Computed values

According to DFT-PBEsol, Pd2Rb3CsH4 (Amm2, No. 38) has a unit cell volume of 472.1 Å³, a number of formula units Z of 2 and a volume per atom of 23.61 Å³. At the PET-OMat-S (machine-learned potential) level, Zn2Mg4S4TeSe (Cm, No. 8) shows a conventional cell volume of 582.4 Å³ and a number of atoms in the cell of 24. According to DFT-HSE06, LiNi2 (P-3m1, No. 164) has a unit cell volume of 34.54 Å³ and a number of formula units Z of 1. According to DFT-r2SCAN, NaVWO6 (P-1) has a volume of the unit cell (18 atoms) of 231.7 Å³.